compound	symmetry	functional	result
K2CdFeO4	I-4	r²SCAN+U	unit cell volume 257.1 Å³; number of atoms in the cell 16
CsGeSb	No. 36	r²SCAN	unit cell volume (Z = 4) 439.4 Å³; volume per atom 36.62 Å³
Ni12Cu2Al13Ge2	No. 164	r²SCAN	unit cell volume 354.1 Å³; number of formula units Z 1
GeP2	No. 121	r²SCAN+rVV10	unit cell volume (Z = 8) 535.4 Å³
Si3GeS6Se2	No. 1	HSE06+D3(BJ)	unit cell volume 293.6 Å³; number of formula units Z 1
GaGeBi2	No. 166	r²SCAN+rVV10	unit cell volume (hexagonal axes, Z = 6) 728.9 Å³
RbAgSiF6	No. 149	GGA-PBEsol	unit cell volume 154.7 Å³; number of formula units Z 1
SrAgBiSe3	P21/m	GGA-PBEsol	unit cell volume (Z = 2) 317.6 Å³; volume per atom 26.47 Å³
Ni5Pd4	No. 71	r²SCAN	unit cell volume (Z = 2) 230.9 Å³
BaPa2O6	P63/mmc	r²SCAN	unit cell volume (18 atoms) 267.5 Å³; volume per atom 14.86 Å³
Pb3Sn3S4Se2	No. 156	GGA-PBEsol	unit cell volume (Z = 1) 305.9 Å³
HfTiSi4	No. 13	GGA-PBEsol	unit cell volume 177.7 Å³; number of atoms in the cell 12
ThSe2	Fm-3m	r²SCAN+rVV10	unit cell volume 337.2 Å³; number of formula units Z 4
La2SSe2	Cmcm	r²SCAN	unit cell volume 576.6 Å³; number of formula units Z 4; volume per atom 28.83 Å³
Hg3STe2	No. 119	GGA-PBEsol	unit cell volume (12 atoms) 377.0 Å³; volume per atom 31.41 Å³
fcc Ru	-	r²SCAN	unit cell volume 54.23 Å³; number of atoms in the cell 4
AgF2	No. 33	r²SCAN	unit cell volume (Z = 4) 169.4 Å³; volume per atom 14.12 Å³
Sc4PtAg3	No. 123	GGA-PBEsol	unit cell volume (Z = 1) 150.6 Å³; volume per atom 18.82 Å³
ε-ZrH2	I4/mmm	LDA	unit cell volume (6 atoms) 52.38 Å³
WMo3N6	No. 12	r²SCAN	unit cell volume (20 atoms) 215.8 Å³; volume per atom 10.79 Å³
Fe2RuB3	No. 155	HSE	unit cell volume (hexagonal axes, Z = 3) 154.3 Å³
LiAu2Si	No. 225	r²SCAN	unit cell volume (16 atoms) 241.7 Å³
Ca4MgPb3Ge4	P-43m	SevenNet-l3i5 (machine-learned potential)	unit cell volume 342.1 Å³; number of atoms in the cell 12; volume per atom 28.51 Å³
CePt	No. 63	LDA	unit cell volume (Z = 4) 176.0 Å³